Formula, Symmetry, Method, Volume of the unit cell [Å³], Number of formula units Z
Pt₄Na₃KAs₄S₈, #1, r2SCAN+rVV10, 441.8, 1